Calculated properties

PBE run on NdGa [Cmcm] (remark: other calculations of this phase find no net moment) finished: total magnetic moment = 3.67 μB/formula unit
r2SCAN run on SeS [C2] finished: total magnetic moment = 0.00 μB/formula unit
r2SCAN run on KSbO3 (potassium metaantimonate) [R-3] finished: total magnetic moment = 0.00 μB/formula unit
r2SCAN run on MgCd2O3 [Cmcm] finished: total magnetic moment = 0.00 μB/formula unit
r²SCAN+D4 run on ZnSbO2Br [P4mm] finished: total magnetic moment = 0.00 μB/formula unit
r2SCAN run on Li4Sn3O8 [R-3m] finished: total magnetic moment = 0.00 μB/formula unit
AM05 run on CoNi3Al2 [P2/m] (remark: another spin order may be lower) finished: total magnetic moment = 1.67 μB/formula unit
r²SCAN+rVV10 run on Li2BrCl [I-42d] finished: total magnetic moment = 0.00 μB/formula unit
r2SCAN run on GdAl3C3 [P63/mmc] finished: total magnetic moment = 7.0 μB/formula unit
HSE06 run on K3SbS4 [I-43m] finished: total magnetic moment = 0.00 μB/formula unit
r²SCAN+rVV10 run on TbMgSb [P4/nmm] (remark: 4f moments left out) finished: total magnetic moment = 0.00 μB/formula unit
vdW-DF-cx run on BiPoF [R-3m] finished: total magnetic moment = 0.00 μB/formula unit